r²SCAN run on rhombohedral Al₂Ti₃ (space group R3̄m, #166) finished: E_above_hull = 32 meV per atom, crystal binding energy relative to isolated atoms = 4.60 eV/atom, Fermi-level density of states = 0.51 per eV per atom, γ_band = 6.05 mJ/(mol K²), crystal density = 3.98 g/cc
PET-OMat, anharmonic (SCPH), at 300 K, on a structure that the potential relaxed and DFT didn't run on AcI3 (space group P21/m), temperature: 300 finished: S_vib (300 K, SCPH, MLIP) = 218.8 J/(mol K)
r²SCAN run on rhombohedral Cr₃MnNa₄Se₈ (space group R3̄m, #166) finished: E_above_hull = 1 meV per atom, crystal binding energy relative to isolated atoms = 3.47 eV/atom, Fermi-level density of states = 0.14 per eV per atom, γ_band = 5.3 mJ/(mol K²), crystal density = 4.64 g/cc
r²SCAN run on co-substituted Ni₃Sn (Ag on 4/18 Ni sites, Pb on 1/6 Sn sites) (remark: it fails the test of stability) finished: volumetric change from elements to compound = -12.9 %, heat of formation = 0.00984 eV/atom, energy above competing phases = 0.15 eV/atom